Q: What does r2SCAN with HSE06 band edges give for a bismuth-on-tantalum antisite defect in CaBi2Ta2O9 (space group Cmc2_1, No. 36)?
A: The zero-phonon transition energy for electron capture by the q = -1 defect is 2.17 eV, the relaxation energy for electron capture in charge state -1 is 0.87 eV, the average vibrational quantum for electron capture by a centre of charge -1 is 76 meV, the lower bound to the Huang-Rhys S factor for electron capture at a centre in charge state -1 is 11.5, the classical activation energy for non-radiative electron capture by a centre of charge -1 is 0.48 eV and the luminescence peak if a centre of charge -1 captures an electron radiatively is 1.29 eV.

Task: estimate the r2SCAN with HSE06 band edges result for a missing gold atom in Au2O3 (space group Fdd2, No. 43) (remark: further charges may be stable).
Answer: zero-phonon line energy E_ZPL for capture of a hole by the defect with charge -1 1.47 eV, relaxation energy for hole capture in charge state -1 0.16 eV, average vibrational quantum for hole capture by a center of charge -1 33 meV, classical hole capture barrier (q = -1) 2.75 eV, emission maximum assuming radiative hole capture by a center of charge -1 1.31 eV and FWHM at 300 K of the luminescence from hole capture by a centre of charge -1 0.23 eV

Q: What does r2SCAN with HSE06 band edges give for a missing lithium atom in tetragonal LiBO2?
A: The zero-phonon transition energy for electron capture by the q = 0 defect is 7.24 eV, the relaxation energy for electron capture in charge state 0 is 1.60 eV, the average vibrational quantum for electron capture by a centre of charge 0 is 113 meV, the lower bound to the Huang-Rhys S factor for electron capture at a centre in charge state 0 is 14.2, the classical activation energy for non-radiative electron capture by a centre of charge 0 is 4.95 eV and the luminescence peak if a centre of charge 0 captures an electron radiatively is 5.64 eV.

Task: estimate the r2SCAN with HSE06 band edges result for a nitrogen dopant on an oxygen site in Ca2Ta2O7 (space group C2/m, No. 12) (2c (0, 0, 0.5)) (remark: further charges may be stable).
Answer: zero-phonon transition energy for electron capture by the q = 0 defect 3.95 eV, relaxation energy for electron capture in charge state 0 1.07 eV, average vibrational quantum for electron capture by a centre of charge 0 57 meV, lower bound to the Huang-Rhys S factor for electron capture at a centre in charge state 0 18.8 and luminescence peak if a centre of charge 0 captures an electron radiatively 2.88 eV